DFT results

Q: What does r²SCAN give for Li3Ga2 in R-3m?
A: The cell volume (hexagonal axes) is 223.3 Å³ and the number of atoms in the cell is 15.

Q: What does r2SCAN+rVV10 give for BaB2S in P4/nmm?
A: The cell volume (24 atoms) is 457.7 Å³.